{"compound": "Mo2 Se6 W1", "space_group": "P3m1, #156", "method": "HSE06 + spin-orbit coupling", "intrinsic carrier concentration at 900 K [cm^-3]": 4.5e+16}